Q: What does r2SCAN+rVV10 give for C6H10Ag2I2N2S2 [P-1, no. 2]?
A: The C11 is 24.0 GPa, the C12 is 11.6 GPa, the C13 is 10.3 GPa, the C22 is 18.8 GPa, the C23 is 12.2 GPa and the C33 is 31.3 GPa.

Q: What does r²SCAN give for Al2Ga [Pnma, no. 62]?
A: The incompressibility is 80 GPa.

Task: estimate the r²SCAN result for CaY2AgAu2In3 [Amm2].
Answer: formation energy from the elements -0.7 eV/atom

Task: estimate the r²SCAN result for FeSi-type ruthenium monosilicide.
Answer: frequency of the strongest IR mode 318 cm-1, integrated molar absorption coefficient of the strongest IR band 884 km/mol, summed IR intensity ΣI_IR 2502 km/mol and highest LO frequency of the IR-active modes 466 cm-1

Q: What does r²SCAN give for TaGe2 [P6222]?
A: The PDOS(E_F) of tantalum 5d orbitals per eV per atom of Ta is 0.75, the PDOS(E_F) of germanium 4s orbitals per eV per atom of Ge is 0.037 and the PDOS(E_F) of germanium 4p orbitals per eV per atom of Ge is 0.15.

Task: estimate the HSE result for Tl2Ag2SnTe4 [Fmm2].
Answer: calculated E_g (direct) 1.10 eV, calculated energy gap including spin-orbit interaction 0.76 eV and calculated minimum direct band gap with spin-orbit coupling 0.86 eV

Q: What does HSE give for VTaSi2Sb2 [P4mm, no. 99] (remark: without LO-TO splitting)?
A: The maximum zone-center phonon frequency (no LO-TO splitting) is 402 cm-1.

Task: estimate the r²SCAN result for La4SbTe3 [Cmmm] (on the lattice of La4AsTe3).
Answer: density of states N(E) averaged over approximately E_F ± 0.2 eV 0.523 states/eV per atom

Q: What does DD-RSH-CAM give for Se vacancy in Al4C2SeS [I-4] (remark: further charges may be stable)?
A: The (1+/2+) defect level above the top of the valence band is 1.52 eV, the (1+/2+) defect level below the bottom of the conduction band is 1.10 eV, the (0/1+) defect level above the top of the valence band is 1.74 eV and the (0/1+) defect level below the bottom of the conduction band is 0.88 eV.

Task: estimate the r²SCAN result for ordered MgSe0.2S0.8 [I4/mmm, no. 139].
Answer: Mg c-axis RMS displacement at 298 K 0.100 Å, rms thermal displacement of Mg atoms normal to the c axis at 298 K 0.098 Å, Se c-axis RMS displacement at 298 K 0.082 Å, rms thermal displacement of Se atoms normal to the c axis at 298 K 0.079 Å, S c-axis RMS displacement at 298 K 0.079 Å and rms thermal displacement of S atoms normal to the c axis at 298 K 0.085 Å

Q: What does r²SCAN give for Al3Pt4Sr2Ge [P-4m2, no. 115]?
A: The Ge 4p orbital occupancy per atom is 3.0 and the centre of gravity of the occupied Ge 4p states with respect to the Fermi energy is -3.48 eV.

Task: estimate the r2SCAN+rVV10 result for the (100) face of C2H20CuLi2N6O22P6 [P-1, no. 2] (terminated by H2O over O).
Answer: γ_surf 0.2 J/m^2

Q: What does HSE give for a Ge-on-Al substitution in Al2CuLiSe4 [I-42m, no. 121] (1 out of 8)?
A: The calculated gap between the highest occupied and lowest unoccupied levels is 0.000 eV.

Task: estimate the r²SCAN result for LiBaAlSb2 [I-4m2].
Answer: electron effective mass 0.31 m0

Q: What does r2SCAN+rVV10 give for Y2LaSb3 [P-3m1, no. 164]?
A: The average QTAIM charge of La is 1.58 e, the average QTAIM charge of Y is 1.75 e and the average QTAIM charge of Sb is -1.69 e.

Task: estimate the r2SCAN+rVV10 result for SnIn4ZnN6 [P21, no. 4].
Answer: incompressibility 147 GPa

Q: What does r2SCAN+rVV10 give for Ge2As2Se5 [P-3m1, no. 164]?
A: The bulk/shear modulus ratio is 1.62, the compressional wave velocity is 3.82 km/s, the transverse sound velocity is 2.22 km/s, the average sound speed v_avg is 2.46 km/s, the characteristic Debye temperature Θ is 260 K and the κ_ph,min is 0.58 W m⁻¹ K⁻¹.

Q: What does r²SCAN give for Au3Pd3Sc [R-3, no. 148]?
A: The plasma frequency ω_p is 3.70 eV, the rms Fermi velocity ⟨v_F²⟩^(1/2) is 4.37 ×10⁵ m/s, the product of resistivity and mean free path is 16.7 ×10⁻¹⁶ Ω m², the smallest intraband plasma frequency is 3.68 eV, the maximum plasma energy ħω_p is 3.70 eV and the figure of merit ρλ along the optimal transport axis is 16.7 ×10⁻¹⁶ Ω m².

Task: estimate the r2SCAN+rVV10 result for C7H4N3OTl [P21/c, no. 14].
Answer: effective hole mass along a direction tilted 28° from the normal to the b–c plane 3.2 m0, hole effective mass at 17° from [10−1] 5.4 m0 and m*_h,b 7.8 m0

Q: What does r²SCAN give for AuCuSc [I4mm, no. 107]?
A: The maximum ρλ over the transport axes is 16.8 ×10⁻¹⁶ Ω m².

Task: estimate the r2SCAN+rVV10 result for ordered Mg0.8Cd0.2Te [P3m1, no. 156].
Answer: centroid of the Mg-projected phonon DOS 227 cm-1, centroid of the Cd-projected phonon DOS 96 cm-1 and centroid of the Te-projected phonon DOS 95 cm-1

Task: estimate the r²SCAN result for Zn2NiY [Cmcm, no. 63].
Answer: C11 107 GPa, C12 75.4 GPa, C13 70.3 GPa, C22 137 GPa, C23 84.0 GPa and C33 137 GPa

Task: estimate the r2SCANh result for ZnSnPb2Te4 [Pm, no. 6].
Answer: calculated direct band gap 1.734 eV and median photon energy of the optical transitions 3.860 eV

Task: estimate the r²SCAN result for PtPdNi2V [P21/m, no. 11].
Answer: electronic DOS at the Fermi energy 0.71 per eV per atom